DFT results

r2SCAN+rVV10 and r2SCAN run on AlPSe2S2 [P222] finished: frequency of the most intense IR-active phonon = 363 cm-1, I_IR of the strongest band = 623 km/mol, total IR intensity = 1743 km/mol, highest longitudinal-optic (LO) polar mode frequency = 591 cm-1
DFT (r2SCAN) run on GaP3O9 [#9] finished: frequency of the most intense IR-active phonon = 1106 cm-1, I_IR of the strongest band = 1662 km/mol, total IR intensity = 10879 km/mol, highest longitudinal-optic (LO) polar mode frequency = 1342 cm-1
r2SCAN+rVV10 and r2SCAN run on AlCuTe2 [#6] finished: frequency of the most intense IR-active phonon = 258 cm-1, I_IR of the strongest band = 328 km/mol, total IR intensity = 766 km/mol, highest longitudinal-optic (LO) polar mode frequency = 356 cm-1
r2SCAN+rVV10 and r2SCAN run on Nb2PS10 [#18] finished: frequency of the most intense IR-active phonon = 610 cm-1, I_IR of the strongest band = 416 km/mol, total IR intensity = 1520 km/mol, highest longitudinal-optic (LO) polar mode frequency = 624 cm-1
DFT (r2SCAN) run on TaAsO4 [#2] finished: frequency of the most intense IR-active phonon = 557 cm-1, I_IR of the strongest band = 1226 km/mol, total IR intensity = 8438 km/mol, highest longitudinal-optic (LO) polar mode frequency = 944 cm-1